Calculated properties

We ran PBEsol+SOC on MoPtAgAl in F-43m (remark: another spin order may be lower) and found that its magnetic moment is 1.06 μB per formula unit.
We ran r2SCAN on cubic Zn₄O(BO₃)₂ in F4₁32, no. 210 and found that its magnetic moment is 0.00 μB per formula unit.
When orthorhombic Sc₄Si₃ in Pnma, no. 62 is calculated with r2SCAN (remark: the magnetic order is undecided), the magnetic moment is 0.79 μB per formula unit.
We ran r2SCAN on rutile osmium dioxide and found that its magnetic moment is 0.00 μB per formula unit.